Be13Si3B6C2 (P-4m2, no. 115) by r²SCAN → conventional cell volume 194.4 Å³, number of formula units Z 1
In4PAsSb2 (R3m, no. 160) by r²SCAN → conventional cell volume (hexagonal axes) 745.6 Å³, number of formula units Z 3
Ba38O39 (I4/m) by r²SCAN → conventional cell volume (154 atoms) 3305 Å³
MgZn3W4S16 (C2) by PBEsol → conventional cell volume 1000 Å³, number of formula units Z 2
SbAsTe3 (P3m1, no. 156) by optB86b-vdW → conventional cell volume (Z = 1) 154.7 Å³
BaSm2PtO5 (barium samarium platinum oxide) (P4/mbm, no. 127) by r²SCAN → conventional cell volume (Z = 2) 264.8 Å³, volume per atom 14.71 Å³
BaSr3O4 (Pm-3m) by HSE06 → conventional cell volume (8 atoms) 145.8 Å³
Sc4Au4CuAg3 intermetallic (I4mm, no. 107) by r²SCAN → conventional cell volume 431.3 Å³, number of formula units Z 2
GeMo2C2Sn (I-4m2, no. 119) by HSE06 → conventional cell volume 199.2 Å³, number of atoms in the cell 12
Ru5Pt intermetallic (P-6m2, no. 187) by PBE → conventional cell volume 84.73 Å³, number of atoms in the cell 6
In2AlAs3 (indium aluminum arsenide) (P3m1, no. 156) by PBE → conventional cell volume (Z = 1) 164.9 Å³
ZrSe (zirconium selenide) (P63/mmc, no. 194) by HISS+SOC → conventional cell volume (Z = 2) 78.01 Å³
ThUPt2 (Pmmn) by r²SCAN → conventional cell volume 191.4 Å³, number of atoms in the cell 8
Mg5TaO6 (magnesium tantalum oxide) (C2/m, no. 12) by r²SCAN (remark: doubtful: a missing or small moment may come from starting with too little spin, or none) → conventional cell volume (Z = 2) 237.6 Å³
HoMoC2 (holmium molybdenum carbide) (Pnma, no. 62) by r²SCAN → conventional cell volume (16 atoms) 205.1 Å³, volume per atom 12.82 Å³
Hf2WIn intermetallic (P4/mmm, no. 123) by HSE06 → conventional cell volume 80.28 Å³, number of formula units Z 1, volume per atom 20.07 Å³
NaNi2Ga intermetallic (Fm-3m, no. 225) by r²SCAN → conventional cell volume (Z = 4) 208.5 Å³
LaHS2 (P21/m, no. 11) by SevenNet-l3i5 (machine-learned potential) → conventional cell volume (Z = 2) 181.8 Å³
La8Ni2C (lanthanum nickel carbide) (C2/m, no. 12) by r²SCAN → conventional cell volume 666.8 Å³, number of atoms in the cell 22, volume per atom 30.31 Å³
LaYb4O(BO3)3 (Cm, no. 8) by r²SCAN → conventional cell volume 469.4 Å³, number of atoms in the cell 36
PdIr3GeSi (Pmma, no. 51) by PBE → conventional cell volume (12 atoms) 175.0 Å³
ordered Hf0.5Ti0.5O2 (Cmmm, no. 65) by r²SCAN → conventional cell volume 137.6 Å³, number of atoms in the cell 12
Ta2CuNiAl8 intermetallic (P4/mmm, no. 123) by PBEsol → conventional cell volume (Z = 1) 221.1 Å³
Ba4SrPtTl2 (Fmmm) by PBE → conventional cell volume 2643 Å³, number of atoms in the cell 64